Simulation summary

* AuCN [P6mm]: HSE06+D3 effective mass of electrons 0.27 m_e
* Na2MnSnS4 [C2]: r2SCAN+rVV10 effective mass of electrons 0.55 m_e